DFT results

When FSe2Y (No. 4) is calculated with r2SCAN+rVV10, the calculated VBM–CBM gap is 0.71 eV.

When Lu2O7Ti2 (No. 12) is calculated with HSE, the calculated VBM–CBM gap is 5.61 eV.

When Ga11Li5Sb6Se12Si (No. 1) is calculated with r2SCAN+rVV10, the calculated VBM–CBM gap is 1.41 eV.

As measured, InSe (hexagonal) has a band gap of 1.32 eV (30 K). We ran HSE06 with spin-orbit coupling on InSe (Pnnm) and found that its calculated VBM–CBM gap is 1.57 eV.

We ran HSE on GdCm(PO4)2 (No. 119) and found that its calculated VBM–CBM gap is 7.02 eV.

When PtAg (R-3m) (-0.5% biaxial strain in the (0001) plane) is calculated with MS1, the calculated VBM–CBM gap is 0.00 eV.

When K2O4RbRe (No. 82) (+1.6% biaxial strain in the (001) plane, other dimensions held) is calculated with LC-ωPBE, the calculated VBM–CBM gap is 9.15 eV.

When Br6MgPuRb (No. 163) is calculated with r2SCAN+rVV10, the calculated VBM–CBM gap is 1.07 eV.

We ran HSE on AgFe2NaS4 (No. 7) and found that its calculated VBM–CBM gap is 2.24 eV.

We ran HSE on Ru5Si (No. 65) and found that its calculated VBM–CBM gap is 0.00 eV.

When Cu4FeIn8Mn3O20 (No. 25) is calculated with r2SCAN+U, the calculated VBM–CBM gap is 0.99 eV.

We ran HSE on CeCl3F (C2/m) and found that its calculated VBM–CBM gap is 2.09 eV.

When Ga6SnTe10 (C2) is calculated with DD-r2SCANH with spin-orbit coupling, the calculated VBM–CBM gap is 1.20 eV.

We ran HSE on Ba2CaS3 (No. 164) and found that its calculated VBM–CBM gap is 3.02 eV.

We ran HSE on CuMo(110) (No. 123) (5.4 Å film) and found that its calculated VBM–CBM gap is 0.00 eV.

Measurements on O3ScY (phase not stated) find a band gap of 5.8 eV (film, co-sputtered on Ge). We ran AM05 on O3ScY (No. 11) (on the lattice of LaScO3) and found that its calculated VBM–CBM gap is 3.64 eV.

When CaBiSe2Br (C2/m) (-1.5% biaxial strain in the (001) plane) is calculated with N12, the calculated VBM–CBM gap is 1.60 eV.

We ran HSE on Ru6TaW (No. 123) and found that its calculated VBM–CBM gap is 0.00 eV.

When Sr3Ti2ZrO9 (P-3m1) (+2.4% biaxial strain in the (0001) plane) is calculated with HSE03, the calculated VBM–CBM gap is 3.21 eV.

We ran r²SCAN on B2BaNaO6Y (No. 148) and found that its calculated VBM–CBM gap is 4.59 eV.

When the (11-20) surface of In4AlP4Sb (Cm) (6.3 Å film) is calculated with HSE, the calculated VBM–CBM gap is 1.03 eV.

We ran HSE on Ca3Al2P4 (Pnnm) and found that its calculated VBM–CBM gap is 1.65 eV.

When InLi2Mg(110) (No. 225) (9.4 Å film) is calculated with HSE, the calculated VBM–CBM gap is 0.00 eV.

When NaS7SiSm3 (No. 173) is calculated with HSE (remark: 4f levels left out), the calculated VBM–CBM gap is 2.90 eV.

We ran HSE on AsLuPt (No. 194) and found that its calculated VBM–CBM gap is 0.00 eV.

When AgK5O2S (No. 123) is calculated with HSE, the calculated VBM–CBM gap is 2.93 eV.

We ran r2SCAN+rVV10 on Bi2MgNb2O9 (No. 139) and found that its calculated VBM–CBM gap is 1.93 eV.

We ran HISS on AgCuAsO4 (I-4) (+3% shear strain between [100] and [001]) and found that its calculated VBM–CBM gap is 3.88 eV.

We ran r²SCAN on GaFeN8 (P-1) and found that its calculated VBM–CBM gap is 0.00 eV.

We ran HSE on C15H7N3S2 (No. 11) and found that its calculated VBM–CBM gap is 2.44 eV.

When BiMnNbO5 (P-1) is calculated with r2SCAN+U, the calculated VBM–CBM gap is 2.90 eV.

When GaO3Sc (No. 194) is calculated with HISS+SOC, the calculated VBM–CBM gap is 5.73 eV.